DFT results

compound	symmetry	functional	result
Al2 As3 Ga4 P3	P1, no. 1	GGA-PBEsol	volume of the conventional unit cell 257.1 Å³; number of atoms in the cell 12; volume per atom 21.42 Å³
Sr2HfTiO6	I4/m	GGA-PBE	volume of the conventional unit cell (20 atoms) 261.5 Å³; volume per atom 13.08 Å³
Ir1 Na3 O8 Pd3	C2/m, no. 12	r²SCAN	volume of the conventional unit cell (30 atoms) 383.1 Å³
F4 Lu2 Se1	P4/mbm, no. 127	r²SCAN	volume of the conventional unit cell 245.7 Å³; number of formula units Z 2; volume per atom 17.55 Å³
rock-salt sodium fluoride	Fm-3m, no. 225	GGA-PBEsol	volume of the conventional unit cell 99.12 Å³; number of atoms in the cell 8; volume per atom 12.39 Å³
Ba2 Hf1 O6 V1	P4/mmm, no. 123	GGA-PBE	volume of the conventional unit cell (10 atoms) 135.8 Å³
Ra2 Sn1	Pnma, no. 62	r²SCAN	volume of the conventional unit cell (12 atoms) 584.6 Å³
Bi1 Co1 S1	Pmn21, no. 31	GGA-PBEsol	volume of the conventional unit cell (Z = 2) 105.7 Å³
indium nitride	-	PET-OMAD-S+D3(BJ) (machine-learned potential)	volume of the conventional unit cell 60.91 Å³; number of formula units Z 2
Li1 O1 Tl1	R-3m, no. 166	r2SCAN+rVV10	volume of the conventional unit cell (hexagonal axes) 271.5 Å³; number of formula units Z 6
La2 N2 Zn1	I4/mmm, no. 139	HSE	volume of the conventional unit cell (Z = 2) 180.7 Å³
Sn1 V5	Cmmm, no. 65	HSE	volume of the conventional unit cell 170.8 Å³; number of atoms in the cell 12